First-principles data

At the r²SCAN with HSE06 band edges level, a Sn substitutional on In in tetragonal Ag₂InBS₄ (I-4, tetragonal) (remark: further charges may be stable) shows a zero-phonon transition energy for hole capture by the q = -1 defect of 1.45 eV, a relaxation energy for hole capture in charge state -1 of 0.77 eV, an average phonon energy for hole capture in charge state -1 of 16 meV, a lower-bound Huang-Rhys factor for capture of a hole by the defect with charge -1 of 47.1, a crossing-point barrier for nonradiative multiphonon hole capture by the center in charge state -1 of 0.15 eV and a PL band maximum ħω_max for radiative capture of a VBM hole in charge state -1 of 0.69 eV. At the r2SCAN meta-GGA level, monoclinic Y₄N₂SeS₂ (C2/m, monoclinic) shows a phonon cutoff frequency of 696 cm-1, a maximum ωLO(Γ) of 696 cm-1, an average phonon frequency of 244 cm-1, a ΘD from the first moment of the phonon DOS of 468 K, a width of the largest phonon bandgap of 53 cm-1 and a vibrational zero-point energy of 45.3 meV per atom. According to r2SCAN meta-GGA, monoclinic Pb₄SSe₂Te (C2/m, monoclinic) (+1.5% (001) biaxial strain, out-of-plane dimension fixed) has an energy difference ΔE with respect to the unstrained lattice of 4.941 meV per atom and a mean in-plane normal stress in the tension-positive convention of 1.737 GPa. At the PET-OMat-S (machine-learned potential) level, CuAu2AgIn (P3m1) shows an E_f of -0.03 eV per atom.